Calculated properties

## ordered Hf₀.₅Zr₀.₅O₂ (space group No. 7), (V_Zr–W_Hf) defect complex, alloy in an ordered configuration
HSE06 results
remark: v_Zr(0) can rearrange into a lower defect; the host may rearrange around v_Zr(0); v_Zr can rearrange into a lower defect; a level of W_Hf–v_Zr may be missing
binding energy (neutral pair from neutral constituents, > 0 is attractive): 4.34 eV

## monoclinic zirconia, (V_Zr–Ge_Zr) defect complex
PBE0 results
remark: the host may rearrange around Ge_Zr–v_Zr(-2); the host may rearrange around v_Zr(-2); v_Zr can rearrange into a lower defect
binding energy (Ge_Zr (q = 0) + V_Zr (q = -2) ⇌ (Ge_Zr-V_Zr) (q = -2), > 0 is attractive): 0.98 eV